DFT results

- LiGeON (Pca21): r2SCAN+rVV10 total magnetic moment 0.00 μB per formula unit
- perovskite BaUS3: GGA-PBE total magnetic moment 2.0 μB per formula unit
- LaScSe3 (Cmcm): r2SCANh total magnetic moment 0.00 μB per formula unit
- Ba2Mn3GaAs4 (C222): r²SCAN total magnetic moment 4.99 μB per formula unit
- TiMn7Ge4 (C2/m): GGA-PBEsol (remark: another spin order may be lower) total magnetic moment 7.39 μB per formula unit
- TiOCl (Pmmn): HSE06+D3 (remark: in its own antiferromagnetic order) total magnetic moment 0.00 μB per formula unit
- La2TiTe (R-3m): DFT-LDA (remark: not the ground state) total magnetic moment 1.83 μB per formula unit
- MnCuSn (F-43m): r²SCAN total magnetic moment 4.10 μB per formula unit
- Cs2VBr4I2 (I4/mmm): vdW-DF-C09 (remark: doubtful: the cells may be in different spin or electronic states, so their differences needn't come from the stated change) total magnetic moment 1.00 μB per formula unit
- LaCoIn (Pnma): r²SCAN total magnetic moment 0.00 μB per formula unit
- ZnGa2O4 (Imma): HSE total magnetic moment 0.00 μB per formula unit
- ZrNb3FeN5 (Imm2): GGA-PBEsol (remark: another spin order may be lower) total magnetic moment 2.41 μB per formula unit